## Ag4Sb [C2/m]
GGA-PBEsol results
bulk modulus K: 102 GPa